Computed values

At the PBEsol+DMFT level, gamma′-Co3Ti shows a Sommerfeld coefficient of 24.784 mJ/(mol K²).

In the lab, MgS (Fm-3m) shows a standard entropy of 50.33 J/(mol K) (298.15 K). According to DFT-r2SCAN, MgS (#160) has a lattice vibrational entropy at 50 K of 3.6 J/(mol K), a lattice vibrational entropy at 100 K of 13.2 J/(mol K), a lattice vibrational entropy at 200 K of 33.8 J/(mol K), a lattice vibrational entropy at 298 K of 50.2 J/(mol K), a lattice vibrational entropy at 600 K of 82.6 J/(mol K) and a lattice vibrational entropy at 1000 K of 107.6 J/(mol K).

According to r²SCAN+rVV10, CuPdCe2Sb4 (#115) has a formation energy relative to the convex hull of 0.0 meV/atom, an E_coh of 4.41 eV atom⁻¹, a density of states at the Fermi level of 0.68 per eV per atom, an unrenormalized Sommerfeld coefficient γ0 of 12.72 mJ/(mol K²), a theoretical density of 8.11 g/cm^3 and a formation energy per atom including spin-orbit coupling of -0.856 eV atom⁻¹.

According to DFT-r2SCAN, HfY3Li3S8 (#166) has a lattice vibrational entropy at 50 K of 34 J/(mol K), a lattice vibrational entropy at 100 K of 126 J/(mol K), a lattice vibrational entropy at 200 K of 306 J/(mol K), a lattice vibrational entropy at 298 K of 436 J/(mol K), a lattice vibrational entropy at 600 K of 686 J/(mol K) and a lattice vibrational entropy at 1000 K of 874 J/(mol K).

At the DFT-r2SCAN level, ordered Sr0.5Ca0.5Te (#166) shows a lowest ω_opt(Γ) (< 0 if imaginary) of 86.42 1/cm, an orientation-averaged linear thermal expansion coefficient αL(300 K) of 15.07 ×10⁻⁶ K⁻¹, a linear thermal expansion coefficient perpendicular to the c axis at 300 K of 15.29 ×10⁻⁶ K⁻¹, a linear expansion coefficient α∥c at 300 K of 14.62 ×10⁻⁶ K⁻¹, a Grüneisen parameter at 300 K of 1.470 and a Cp at 300 K of 49.60 J/(mol K).

At the DFT-r2SCAN level, Y6C2PSe3 (#12) shows a formation energy relative to the convex hull of 4 meV/atom, an E_coh of 5.86 eV atom⁻¹, a density of states at the Fermi level of 0.18 per eV per atom, an unrenormalized Sommerfeld coefficient γ0 of 4.9 mJ/(mol K²) and a theoretical density of 5.36 g/cm^3.

At the PET-OMAD-S (machine-learned potential) level, SnSi11 (#25) shows a lowest ω_opt(Γ) (< 0 if imaginary) of 61.54 1/cm, an orientation-averaged linear thermal expansion coefficient αL(300 K) of 1.617 ×10⁻⁶ K⁻¹, a Grüneisen parameter at 300 K of 0.245, a Cp at 300 K of 246.6 J/(mol K) and an entropy at 298.15 K of 273.2 J/(mol K).

According to r²SCAN+rVV10, melt-quenched amorphous Ga0.22Se0.78 (remark: a learned potential made the glass) has a S_vib at T = 300 K of 4.98 k_B per atom and a zero-point vibrational energy of 26.3 meV/atom.

At the DFT-r2SCAN level, AgNi2Sc5 (#140) shows a formation energy relative to the convex hull of 28 meV/atom, an E_coh of 4.35 eV atom⁻¹, a density of states at the Fermi level of 0.85 per eV per atom, an unrenormalized Sommerfeld coefficient γ0 of 16.08 mJ/(mol K²) and a theoretical density of 4.82 g/cm^3.

At the DFT-r2SCAN level, Pt2IrMg8 (#12) shows a formation energy relative to the convex hull of 29 meV/atom, an E_coh of 3.45 eV atom⁻¹, a density of states at the Fermi level of 0.34 per eV per atom, an unrenormalized Sommerfeld coefficient γ0 of 8.9 mJ/(mol K²), a theoretical density of 6.50 g/cm^3 and a formation energy per atom including spin-orbit coupling of -0.504 eV atom⁻¹.

At the DFT-r2SCAN level, Pt2PdSc (#123) shows a formation energy relative to the convex hull of 0.0 meV/atom, an E_coh of 5.91 eV atom⁻¹, a density of states at the Fermi level of 0.77 per eV per atom, an unrenormalized Sommerfeld coefficient γ0 of 7.24 mJ/(mol K²), a theoretical density of 14.3 g/cm^3 and a formation energy per atom including spin-orbit coupling of -1.017 eV atom⁻¹.

According to DFT-r2SCAN, Ru2PrGe2 (#139) has a formation energy relative to the convex hull of 0.0 meV/atom, a density of states at the Fermi level of 0.41 per eV per atom, an unrenormalized Sommerfeld coefficient γ0 of 4.80 mJ/(mol K²) and a theoretical density of 8.77 g/cm^3.